## Mn3Ge5Br16 (Cm)
DFT (r2SCAN) results
remark: the magnetic order is undecided
total magnetic moment: 5.00 μB/formula unit

## Sc2VTe5 (C2/m)
HSE06+D3 results
remark: the magnetic order is undecided
total magnetic moment per formula unit: 1.8 μB

## Fe3Pd (Fm-3m)
DFT (r2SCAN) results
net magnetic moment: 9.13 μB per formula unit

## Be2RbF5 (P4_132)
DFT (r2SCAN) results
net magnetic moment: 0.00 μB/formula unit

## MgV2O2F6 (P1)
r2SCAN+U results
remark: the magnetic order is undecided
total magnetic moment per formula unit: 2.00 μB

## InBa2TlS4 (Ama2)
r2SCAN+rVV10 results
total spin moment: 0.00 μB per formula unit

## OsFePb2O6 (P-1)
r2SCAN+U results
total magnetic moment: 0.00 μB/formula unit

## Co3Ir (Imm2)
DFT-PBEsol results
total spin moment: 4.94 μB per formula unit

## Ca3InP3 (Pnma)
DFT (r2SCAN) results
net moment: 0.00 μB/formula unit

## In8Co (I422)
DFT (r2SCAN) results
magnetic moment: 0.58 μB per formula unit

## Rh2Al4O9 (P6_3/mcm)
hybrid DFT (HSE06) results
magnetic moment per formula unit: 0.00 μB

## V2Se5 (P2_1/m)
DFT (r2SCAN) results
remark: another spin order may be lower
net magnetic moment: 1.34 μB per formula unit

## Cu2TeS (P-4m2)
hybrid DFT (HSE06) results
magnetic moment: 0.00 μB per formula unit

## BO48H16N15Xe16F32 (Cm)
r2SCAN+D4 results
magnetic moment per formula unit: 0.00 μB

## Co2InVO6 (Cmcm)
PBE+U results
total spin moment: 0.00 μB per formula unit

## GaCoSr2O5 (Cc)
r2SCAN+U results
total spin moment: 0.00 μB/formula unit

## AuRh2Pu (P4/mmm)
DFT (r2SCAN) results
magnetic moment: 3.87 μB per formula unit

## CaVTeO6 (P-31c)
DFT (r2SCAN) results
total magnetic moment: 0.00 μB per formula unit

## CaCl2F12 (P4/nbm)
DFT (r2SCAN) results
magnetic moment per formula unit: 0.00 μB

## FeGdO3 perovskite
LAK results
remark: in its own antiferromagnetic order
total magnetic moment: 0.00 μB/formula unit

## cubic NiO
revPBE+D3 results
remark: D3 may have made this false; in its own antiferromagnetic order
total spin moment per formula unit: 0.00 μB

## Sn3Li (Pm-3m)
DFT (r2SCAN) results
net magnetic moment: 0.00 μB/formula unit

## HgCaO2 (R-3m)
PBE0 results
total spin moment: 0.00 μB per formula unit

## CrHf2N (P-3m1)
rMGGAC results
magnetic moment per formula unit: 0.00 μB

## VMgI4 (P2/m)
SCAN0 results
remark: another spin order may be lower
magnetic moment: 3.0 μB per formula unit

## OsO2 (Pa-3)
DFT (r2SCAN) results
net moment per formula unit: 0.00 μB

## FeCuSe2 (P3m1)
DFT-PBEsol results
remark: another spin order may be lower
magnetic moment per formula unit: 3.72 μB

## PdNi4Ir4 (I4/mmm)
DFT-PBEsol results
remark: another spin order may be lower
total spin moment: 1.86 μB per formula unit

## Mg2ZnS2Br2 (P3m1)
r2SCAN+rVV10 results
magnetic moment per formula unit: 0.00 μB

## Fe3KF7 (R-3)
r2SCAN+U+rVV10 results
remark: the magnetic order is undecided
magnetic moment: 12.00 μB/formula unit

## V4La3NaO12 (P1)
r2SCAN+U results
net magnetic moment: 0.00 μB/formula unit

## BaNiTeO6 (P312)
r2SCAN+U results
total spin moment: 0.00 μB/formula unit